{"compound": "AuSbAs2", "space_group": "R3m", "method": "r2SCAN meta-GGA", "bare conduction-electron plasma energy Ep [eV]": 9.18, "smallest eigenvalue of the unscreened plasma frequency tensor [eV]": 9.07, "lowest plasmon energy ħω_pl [eV]": 16.76, "Q_LSP (−ε′/ε″) at 633 nm": 2.0, "solar energy absorption of an opaque layer [%]": 12, "luminous transmittance of a 10 nm thick film [%]": 13}
{"compound": "Mg6Pt2Sn", "space_group": "Immm", "method": "r2SCAN meta-GGA", "bare conduction-electron plasma energy Ep [eV]": 3.65, "smallest eigenvalue of the unscreened plasma frequency tensor [eV]": 3.46, "lowest plasmon energy ħω_pl [eV]": 11.40, "Q_LSP (−ε′/ε″) at 633 nm": 1.1, "solar energy absorption of an opaque layer [%]": 25, "luminous transmittance of a 10 nm thick film [%]": 27}
{"compound": "Zn₁₁IrZr", "space_group": "C2/m", "method": "r2SCAN meta-GGA", "bare conduction-electron plasma energy Ep [eV]": 4.08, "smallest eigenvalue of the unscreened plasma frequency tensor [eV]": 3.74, "lowest plasmon energy ħω_pl [eV]": 13.83, "Q_LSP (−ε′/ε″) at 633 nm": 0.15, "solar energy absorption of an opaque layer [%]": 38, "luminous transmittance of a 10 nm thick film [%]": 25}
{"compound": "CsCl-type PbTe", "method": "r2SCAN+rVV10", "bare conduction-electron plasma energy Ep [eV]": 4.39, "lowest plasmon energy ħω_pl [eV]": 15.10, "solar energy absorption of an opaque layer [%]": 47, "luminous transmittance of a 10 nm thick film [%]": 10, "mean interband ε″ (800–2500 nm)": 7.5}
{"compound": "Y4Au9Al13", "space_group": "P-6m2", "method": "r2SCAN meta-GGA", "bare conduction-electron plasma energy Ep [eV]": 3.79, "smallest eigenvalue of the unscreened plasma frequency tensor [eV]": 3.08, "lowest plasmon energy ħω_pl [eV]": 14.68, "Q_LSP (−ε′/ε″) at 633 nm": 0.17, "solar energy absorption of an opaque layer [%]": 38, "luminous transmittance of a 10 nm thick film [%]": 29}
{"compound": "ScCoRuP2", "space_group": "I-4m2", "method": "r2SCAN meta-GGA", "bare conduction-electron plasma energy Ep [eV]": 4.21, "smallest eigenvalue of the unscreened plasma frequency tensor [eV]": 3.65, "lowest plasmon energy ħω_pl [eV]": 21.69, "solar energy absorption of an opaque layer [%]": 46, "luminous transmittance of a 10 nm thick film [%]": 28, "hyperbolic bandwidth [eV]": 0.00}
{"compound": "Ca2CuAu3Sn4", "space_group": "P-4m2", "method": "r2SCAN meta-GGA", "bare conduction-electron plasma energy Ep [eV]": 5.39, "smallest eigenvalue of the unscreened plasma frequency tensor [eV]": 5.27, "lowest plasmon energy ħω_pl [eV]": 12.37, "Q_LSP (−ε′/ε″) at 633 nm": 0.12, "solar energy absorption of an opaque layer [%]": 38, "luminous transmittance of a 10 nm thick film [%]": 33}
{"compound": "Mg2Au4Zn", "space_group": "C2/m", "method": "r2SCAN meta-GGA", "bare conduction-electron plasma energy Ep [eV]": 6.95, "smallest eigenvalue of the unscreened plasma frequency tensor [eV]": 6.11, "Q_LSP (−ε′/ε″) at 633 nm": 1.5, "solar energy absorption of an opaque layer [%]": 21, "luminous transmittance of a 10 nm thick film [%]": 30, "hyperbolic bandwidth [eV]": 0.00}
{"compound": "PdMoZrHf", "space_group": "P4mm", "method": "r2SCAN meta-GGA", "bare conduction-electron plasma energy Ep [eV]": 4.49, "smallest eigenvalue of the unscreened plasma frequency tensor [eV]": 4.11, "lowest plasmon energy ħω_pl [eV]": 12.48, "solar energy absorption of an opaque layer [%]": 40, "luminous transmittance of a 10 nm thick film [%]": 20, "hyperbolic bandwidth [eV]": 0.00}
{"compound": "Ca2Rh3PtSb4", "space_group": "P-4m2", "method": "r2SCAN meta-GGA", "bare conduction-electron plasma energy Ep [eV]": 4.32, "smallest eigenvalue of the unscreened plasma frequency tensor [eV]": 2.89, "lowest plasmon energy ħω_pl [eV]": 15.92, "Q_LSP (−ε′/ε″) at 633 nm": 0.42, "solar energy absorption of an opaque layer [%]": 42, "luminous transmittance of a 10 nm thick film [%]": 45}
{"compound": "Th₆C₃N₂H", "space_group": "C2/m", "method": "r2SCAN meta-GGA", "bare conduction-electron plasma energy Ep [eV]": 3.66, "smallest eigenvalue of the unscreened plasma frequency tensor [eV]": 3.38, "lowest plasmon energy ħω_pl [eV]": 15.18, "solar energy absorption of an opaque layer [%]": 49, "luminous transmittance of a 10 nm thick film [%]": 47, "hyperbolic bandwidth [eV]": 0.00}
{"compound": "Sc₆Ge₂SiTe₃", "space_group": "C2/m", "method": "r2SCAN meta-GGA", "bare conduction-electron plasma energy Ep [eV]": 2.23, "smallest eigenvalue of the unscreened plasma frequency tensor [eV]": 2.12, "lowest plasmon energy ħω_pl [eV]": 16.32, "solar energy absorption of an opaque layer [%]": 56, "luminous transmittance of a 10 nm thick film [%]": 35, "hyperbolic bandwidth [eV]": 0.00}
{"compound": "Ir₃Nb₂Ta", "space_group": "P4/mmm", "method": "r2SCAN meta-GGA", "bare conduction-electron plasma energy Ep [eV]": 7.35, "smallest eigenvalue of the unscreened plasma frequency tensor [eV]": 6.79, "lowest plasmon energy ħω_pl [eV]": 13.52, "solar energy absorption of an opaque layer [%]": 37, "luminous transmittance of a 10 nm thick film [%]": 15, "hyperbolic bandwidth [eV]": 0.00}
{"compound": "GaPd₂Sc", "space_group": "P6₃/mmc", "method": "r2SCAN meta-GGA", "bare conduction-electron plasma energy Ep [eV]": 5.09, "smallest eigenvalue of the unscreened plasma frequency tensor [eV]": 3.98, "lowest plasmon energy ħω_pl [eV]": 12.40, "Q_LSP (−ε′/ε″) at 633 nm": 0.13, "solar energy absorption of an opaque layer [%]": 41, "luminous transmittance of a 10 nm thick film [%]": 43}
{"compound": "BaGe₅", "space_group": "Imma", "method": "r2SCAN meta-GGA", "bare conduction-electron plasma energy Ep [eV]": 4.94, "smallest eigenvalue of the unscreened plasma frequency tensor [eV]": 1.83, "lowest plasmon energy ħω_pl [eV]": 12.92, "solar energy absorption of an opaque layer [%]": 41, "luminous transmittance of a 10 nm thick film [%]": 18, "hyperbolic bandwidth [eV]": 0.79}
{"compound": "Mn3ZnC", "space_group": "Pm-3m", "method": "r2SCAN meta-GGA", "bare conduction-electron plasma energy Ep [eV]": 3.83, "lowest plasmon energy ħω_pl [eV]": 15.71, "solar energy absorption of an opaque layer [%]": 50, "luminous transmittance of a 10 nm thick film [%]": 25, "mean interband ε″ (800–2500 nm)": 18}
{"compound": "GaMg₄Ba₂Si₃", "space_group": "P4̄m2", "method": "r2SCAN meta-GGA", "bare conduction-electron plasma energy Ep [eV]": 3.42, "smallest eigenvalue of the unscreened plasma frequency tensor [eV]": 1.08, "lowest plasmon energy ħω_pl [eV]": 11.73, "solar energy absorption of an opaque layer [%]": 52, "luminous transmittance of a 10 nm thick film [%]": 31, "hyperbolic bandwidth [eV]": 0.00}
{"compound": "B2 CoTi", "space_group": "Pm3̄m", "method": "r2SCAN meta-GGA", "bare conduction-electron plasma energy Ep [eV]": 4.73, "lowest plasmon energy ħω_pl [eV]": 8.72, "solar energy absorption of an opaque layer [%]": 49, "luminous transmittance of a 10 nm thick film [%]": 21, "mean interband ε″ (800–2500 nm)": 15}
{"compound": "Zr₃Hf₅", "space_group": "Pmm2", "method": "r2SCAN meta-GGA", "bare conduction-electron plasma energy Ep [eV]": 3.84, "smallest eigenvalue of the unscreened plasma frequency tensor [eV]": 3.48, "lowest plasmon energy ħω_pl [eV]": 9.14, "solar energy absorption of an opaque layer [%]": 40, "luminous transmittance of a 10 nm thick film [%]": 16, "hyperbolic bandwidth [eV]": 0.00}
{"compound": "Au₂MgSrLi", "space_group": "I4̄m2", "method": "r2SCAN meta-GGA", "bare conduction-electron plasma energy Ep [eV]": 4.99, "smallest eigenvalue of the unscreened plasma frequency tensor [eV]": 4.51, "lowest plasmon energy ħω_pl [eV]": 7.61, "Q_LSP (−ε′/ε″) at 633 nm": 0.87, "solar energy absorption of an opaque layer [%]": 28, "luminous transmittance of a 10 nm thick film [%]": 41}
{"compound": "RhSc₂Si", "space_group": "Amm2", "method": "r2SCAN meta-GGA", "bare conduction-electron plasma energy Ep [eV]": 3.25, "smallest eigenvalue of the unscreened plasma frequency tensor [eV]": 2.30, "lowest plasmon energy ħω_pl [eV]": 14.71, "Q_LSP (−ε′/ε″) at 633 nm": 0.10, "solar energy absorption of an opaque layer [%]": 42, "luminous transmittance of a 10 nm thick film [%]": 28}
{"compound": "PtPd₂LaSi", "space_group": "I4mm", "method": "r2SCAN meta-GGA", "bare conduction-electron plasma energy Ep [eV]": 3.94, "smallest eigenvalue of the unscreened plasma frequency tensor [eV]": 3.53, "solar energy absorption of an opaque layer [%]": 42, "luminous transmittance of a 10 nm thick film [%]": 27, "mean interband ε″ (800–2500 nm)": 36}
{"compound": "Au₂RhZr", "space_group": "I4/mmm", "method": "r2SCAN meta-GGA", "bare conduction-electron plasma energy Ep [eV]": 4.30, "smallest eigenvalue of the unscreened plasma frequency tensor [eV]": 3.58, "lowest plasmon energy ħω_pl [eV]": 11.05, "solar energy absorption of an opaque layer [%]": 49, "luminous transmittance of a 10 nm thick film [%]": 14, "hyperbolic bandwidth [eV]": 0.00}
{"compound": "Pt₄La₂SbAs₃", "space_group": "P4̄m2", "method": "r2SCAN meta-GGA", "bare conduction-electron plasma energy Ep [eV]": 3.80, "smallest eigenvalue of the unscreened plasma frequency tensor [eV]": 2.93, "lowest plasmon energy ħω_pl [eV]": 13.76, "solar energy absorption of an opaque layer [%]": 46, "luminous transmittance of a 10 nm thick film [%]": 29, "hyperbolic bandwidth [eV]": 0.00}
{"compound": "Cu5Au2Ga", "space_group": "I4/mmm", "method": "r2SCAN meta-GGA", "bare conduction-electron plasma energy Ep [eV]": 7.93, "smallest eigenvalue of the unscreened plasma frequency tensor [eV]": 7.81, "lowest plasmon energy ħω_pl [eV]": 12.85, "Q_LSP (−ε′/ε″) at 633 nm": 2.4, "solar energy absorption of an opaque layer [%]": 21, "luminous transmittance of a 10 nm thick film [%]": 45}
{"compound": "NaCl-type NdTe", "method": "r2SCAN+rVV10", "bare conduction-electron plasma energy Ep [eV]": 5.82, "lowest plasmon energy ħω_pl [eV]": 10.36, "Q_LSP (−ε′/ε″) at 633 nm": 0.66, "solar energy absorption of an opaque layer [%]": 42, "luminous transmittance of a 10 nm thick film [%]": 79, "mean interband ε″ (800–2500 nm)": 1.6}
{"compound": "InAg₂Y", "space_group": "P6₃/mmc", "method": "r2SCAN meta-GGA", "bare conduction-electron plasma energy Ep [eV]": 4.54, "smallest eigenvalue of the unscreened plasma frequency tensor [eV]": 3.91, "lowest plasmon energy ħω_pl [eV]": 11.14, "solar energy absorption of an opaque layer [%]": 42, "luminous transmittance of a 10 nm thick film [%]": 30, "hyperbolic bandwidth [eV]": 0.00}
{"compound": "La₃PTe₂", "space_group": "C2/c", "method": "r2SCAN+rVV10", "bare conduction-electron plasma energy Ep [eV]": 3.49, "smallest eigenvalue of the unscreened plasma frequency tensor [eV]": 3.00, "lowest plasmon energy ħω_pl [eV]": 1.53, "width Δ(ħω) of the transparency band above the plasmon [eV]": 0.00, "solar energy absorption of an opaque layer [%]": 60, "luminous transmittance of a 10 nm thick film [%]": 70}
{"compound": "Zn₄Au₈Ba", "space_group": "I4/mmm", "method": "r2SCAN meta-GGA", "bare conduction-electron plasma energy Ep [eV]": 5.38, "smallest eigenvalue of the unscreened plasma frequency tensor [eV]": 4.93, "Q_LSP (−ε′/ε″) at 633 nm": 1.2, "solar energy absorption of an opaque layer [%]": 24, "luminous transmittance of a 10 nm thick film [%]": 29, "hyperbolic bandwidth [eV]": 0.00}
{"compound": "Bi₂Sn₆Ru", "space_group": "P6̄2m", "method": "r2SCAN+rVV10", "bare conduction-electron plasma energy Ep [eV]": 4.23, "smallest eigenvalue of the unscreened plasma frequency tensor [eV]": 3.83, "lowest plasmon energy ħω_pl [eV]": 14.89, "Q_LSP (−ε′/ε″) at 633 nm": 0.22, "solar energy absorption of an opaque layer [%]": 32, "luminous transmittance of a 10 nm thick film [%]": 14}
{"compound": "Pd₄RuTi₃", "space_group": "P4/mmm", "method": "r2SCAN meta-GGA", "bare conduction-electron plasma energy Ep [eV]": 3.68, "smallest eigenvalue of the unscreened plasma frequency tensor [eV]": 2.59, "lowest plasmon energy ħω_pl [eV]": 10.13, "solar energy absorption of an opaque layer [%]": 47, "luminous transmittance of a 10 nm thick film [%]": 17, "hyperbolic bandwidth [eV]": 0.00}
{"compound": "AgBaGe₂", "space_group": "Cmcm", "method": "r2SCAN meta-GGA", "bare conduction-electron plasma energy Ep [eV]": 3.21, "smallest eigenvalue of the unscreened plasma frequency tensor [eV]": 1.04, "lowest plasmon energy ħω_pl [eV]": 11.36, "solar energy absorption of an opaque layer [%]": 54, "luminous transmittance of a 10 nm thick film [%]": 34, "hyperbolic bandwidth [eV]": 0.62}